DFT results

According to DFT (r2SCAN), CaPbTeO6 in #149 has a field gradient Vzz (Te) of 2.82 ×10²¹ V/m², a field gradient's asymmetry (Te) of 0.00, a field gradient Vzz (O) of -10.7 ×10²¹ V/m², a field gradient's asymmetry (O) of 0.92, a quadrupole coupling size (O) of 6.62 MHz and a highest NQR line (O) of 1.77 MHz.
At the DFT (r2SCAN) level, NiAs-type cobalt monoantimonide in #194 shows a field gradient Vzz (Co) of -1.17 ×10²¹ V/m², a field gradient's asymmetry (Co) of 0.07, a quadrupole coupling size (Co) of 11.8 MHz, a highest NQR line (Co) of 2.54 MHz, a field gradient Vzz (Sb) of 10.9 ×10²¹ V/m² and a field gradient's asymmetry (Sb) of 0.01.
According to r2SCAN+rVV10, TlCaAcCl6 in #163 has a field gradient Vzz (Tl) of 2.96 ×10²¹ V/m², a field gradient's asymmetry (Tl) of 0.00, a field gradient Vzz (Ca) of 0.33 ×10²¹ V/m², a field gradient's asymmetry (Ca) of 0.00, a quadrupole coupling size (Ca) of 0.328 MHz and a highest NQR line (Ca) of 0.070 MHz.
According to DFT (r2SCAN), Cs2RbKV2O7 in #12 has a field gradient Vzz (V) of 4.10 ×10²¹ V/m², a field gradient's asymmetry (V) of 0.27, a quadrupole coupling size (V) of 5.15 MHz and a highest NQR line (V) of 1.10 MHz.